r2SCAN meta-GGA predicts that B20 CoSi [P213] has a spin polarisation of the current, negative for the minority spin of 0.00 %, a lowest plasma frequency of any direction of 0.88 eV, a highest plasma frequency of any direction of 0.88 eV, a resistivity times mean free path of 114.5 10⁻¹⁶ Ω m², a resistivity times mean free path, along the best axis of 114.5 10⁻¹⁶ Ω m² and a resistivity times mean free path, along the worst axis of 114.5 10⁻¹⁶ Ω m².

r2SCAN meta-GGA gives Ca2PdGa7 [P-4m2] a spin polarisation of the current, negative for the minority spin of 0.00 %, a lowest plasma frequency of any direction of 3.31 eV, a highest plasma frequency of any direction of 5.66 eV, a resistivity times mean free path of 17.1 10⁻¹⁶ Ω m², a resistivity times mean free path, along the best axis of 13.6 10⁻¹⁶ Ω m² and a resistivity times mean free path, along the worst axis of 34.3 10⁻¹⁶ Ω m².

r2SCAN meta-GGA gives Mn2Ni [No. 71] a spin polarisation of the current, negative for the minority spin of 0.00 %, a lowest plasma frequency of any direction of 3.98 eV, a highest plasma frequency of any direction of 5.14 eV, a resistivity times mean free path of 10.6 10⁻¹⁶ Ω m², a resistivity times mean free path, along the best axis of 8.4 10⁻¹⁶ Ω m² and a resistivity times mean free path, along the worst axis of 15.6 10⁻¹⁶ Ω m².

r2SCAN meta-GGA gives RuSb [No. 62] a spin polarisation of the current, negative for the minority spin of 0.00 %, a lowest plasma frequency of any direction of 3.09 eV, a highest plasma frequency of any direction of 4.55 eV, a resistivity times mean free path of 12.5 10⁻¹⁶ Ω m², a resistivity times mean free path, along the best axis of 9.2 10⁻¹⁶ Ω m² and a resistivity times mean free path, along the worst axis of 15.9 10⁻¹⁶ Ω m².

r2SCAN meta-GGA predicts that copper(I) antimonide [No. 225] has a spin polarisation of the current, negative for the minority spin of 0.00 %, a lowest plasma frequency of any direction of 4.79 eV, a highest plasma frequency of any direction of 4.79 eV, a resistivity times mean free path of 16.7 10⁻¹⁶ Ω m², a resistivity times mean free path, along the best axis of 16.7 10⁻¹⁶ Ω m² and a resistivity times mean free path, along the worst axis of 16.7 10⁻¹⁶ Ω m².

r2SCAN meta-GGA predicts that Sr4CaSi3 [I4/mcm] has a spin polarisation of the current, negative for the minority spin of 0.00 %, a lowest plasma frequency of any direction of 0.43 eV, a highest plasma frequency of any direction of 0.50 eV, a resistivity times mean free path of 532.2 10⁻¹⁶ Ω m², a resistivity times mean free path, along the best axis of 474.6 10⁻¹⁶ Ω m² and a resistivity times mean free path, along the worst axis of 702.4 10⁻¹⁶ Ω m².